According to DFT (r2SCAN), InPd$_6$Ba$_2$Ge (#12) has a cell volume of 458.4 Å³ and a number of formula units Z of 2.

According to r²SCAN+rVV10, CsAuSn15Te15 (P1) has a cell volume of 1034 Å³, a number of formula units Z of 1 and a volume per atom of 32.31 Å³.

At the DFT (r2SCAN) level, δ′-NbN (#194) shows a cell volume (4 atoms) of 42.64 Å³.

According to DFT (r2SCAN), Cu7Ga (Fm-3m) has a cell volume of 377.3 Å³ and a number of atoms in the cell of 32.

At the DFT (PBEsol) level, GeSiN$_2$O (#9) shows a cell volume (20 atoms) of 257.8 Å³ and a volume per atom of 12.89 Å³.

According to DFT (r2SCAN), LiSiBO$_4$ (#7) has a cell volume of 131.9 Å³ and a number of formula units Z of 2.

According to DFT (PBEsol), Zn$_3$CdO$_4$ (#160) has a cell volume (hexagonal axes) of 307.0 Å³, a number of formula units Z of 3 and a volume per atom of 12.79 Å³.

According to DFT (r2SCAN), YMgAl4 (Immm) has a cell volume of 238.6 Å³, a number of atoms in the cell of 12 and a volume per atom of 19.88 Å³.

According to DFT (r2SCAN), orthorhombic CoEuO$_3$ has a cell volume of 210.8 Å³, a number of atoms in the cell of 20 and a volume per atom of 10.54 Å³.

At the DFT (PBEsol) level, Cu8Ga (I4/mmm) shows a cell volume of 209.3 Å³, a number of formula units Z of 2 and a volume per atom of 11.63 Å³.

According to r²SCAN-L, InCo (#221) has a cell volume of 30.27 Å³ and a number of formula units Z of 1.

According to DFT (r2SCAN), BaRhIrSn2 (F222) has a cell volume (20 atoms) of 483.9 Å³.

According to PW91, BaNaP (#189) has a cell volume of 261.0 Å³ and a number of atoms in the cell of 9.

According to DFT (r2SCAN), Ir$_6$Rh$_5$Fe (#71) has a cell volume of 332.4 Å³, a number of atoms in the cell of 24 and a volume per atom of 13.85 Å³.

At the DFT (PBEsol) level, W$_7$Si (#69) (remark: doubtful: it relaxed to a cell whose proportions differ from the given one's by over 8%) shows a cell volume (32 atoms) of 488.6 Å³.

At the r²SCAN+rVV10 level, ZnMgS$_2$ (#122) shows a cell volume of 334.4 Å³ and a number of formula units Z of 4.

At the DFT (r2SCAN) level, NiYP$_2$ (#119) shows a cell volume (Z = 2) of 132.6 Å³ and a volume per atom of 16.57 Å³.

At the r²SCAN+U level, TlCrF4 (P4/mbm) shows a cell volume (Z = 2) of 178.4 Å³ and a volume per atom of 14.87 Å³.

According to SevenNet-0 (machine-learned potential), Ga$_2$In$_3$N$_2$As$_3$ (#160) has a cell volume (hexagonal axes) of 652.6 Å³ and a number of formula units Z of 3.

According to DFT (PBEsol), Ta$_{15}$HfO$_{35}$ (#38) has a cell volume of 1300 Å³ and a number of atoms in the cell of 102.

According to DFT (r2SCAN), InZnPTe (#160) has a cell volume (hexagonal axes, 12 atoms) of 325.1 Å³ and a volume per atom of 27.09 Å³.

According to DFT (r2SCAN), GaSc$_2$N$_3$ (#164) has a cell volume (Z = 1) of 64.65 Å³ and a volume per atom of 10.77 Å³.

At the rev-vdW-DF2 level, Sn$_4$S$_3$Se$_4$Te (#156) shows a cell volume of 308.3 Å³ and a number of formula units Z of 1.

At the DFT (PBEsol) level, Cu$_5$NiIr$_2$ (#12) shows a cell volume (Z = 2) of 195.8 Å³.

According to DFT (PBEsol), ilmenite-type SnTiO3 (R-3) has a cell volume (hexagonal axes, Z = 6) of 457.1 Å³.

At the r²SCAN+D4 level, CdZn5Se6 (P3m1) shows a cell volume of 281.2 Å³ and a number of formula units Z of 1.

According to PBEsol+D3, Al$_2$LaSi$_2$ (#164) has a cell volume (Z = 1) of 104.5 Å³.

At the Stillinger-Weber (force field) level, β-HgS (#216) shows a cell volume of 201.0 Å³, a number of formula units Z of 4 and a volume per atom of 25.13 Å³.

According to DFT (PBEsol), AgLiF$_2$ (#194) has a cell volume of 85.98 Å³ and a number of formula units Z of 2.

At the DFT (r2SCAN) level, RuLaSiH (#129) shows a cell volume (8 atoms) of 136.4 Å³.

At the MS2 level, Zn$_2$GeO$_4$ (#65) shows a cell volume of 145.4 Å³ and a number of atoms in the cell of 14.

According to DFT (r2SCAN), SrBa$_3$O$_4$ (#65) has a cell volume of 324.2 Å³, a number of formula units Z of 2 and a volume per atom of 20.26 Å³.